Calculated properties

| Formula | Space group | Functional | Remark | Result |
|---|---|---|---|---|
| Eu4OCl6 | P63mc | r2SCAN+rVV10 and HSE06 | signs depend on the cell's orientation | piezoelectric tensor component e15 0.06 C/m2; piezoelectric tensor component e31 0.07 C/m2; piezoelectric tensor component e33 -0.22 C/m2 |
| C3H4KN7O | P21 | r2SCAN+rVV10 and r2SCAN | signs depend on the cell's orientation | piezoelectric tensor component e34 0.06 C/m2; piezoelectric tensor component e36 0.07 C/m2 |